First-principles data

Ag$_{2}$CdBr$_{2}$I$_{2}$ (P1) by HSE06 -> elastic Debye temperature 100.4 K
AlAg (P$\bar{3}$m1), superlattice, 2/2 stacking by r2SCAN -> elastic Debye temperature 274.9 K
LaAlTeSe (P1), 2 + 2 superlattice by r2SCAN -> elastic Debye temperature 271.9 K
RuTi$_{2}$ (I4/mmm) by r2SCAN -> elastic Debye temperature 469.4 K
Ni$_{3}$Sb (I4/mmm) by HSE06 -> elastic Debye temperature 301.8 K
SrH$_{2}$CaO$_{2}$BrCl (Cm) by PBEsol -> elastic Debye temperature 237.7 K
V$_{6}$WMo (Amm2) by PBEsol -> elastic Debye temperature 335.9 K
Y4SeTe5 (C2/m) by r2SCAN -> elastic Debye temperature 200.1 K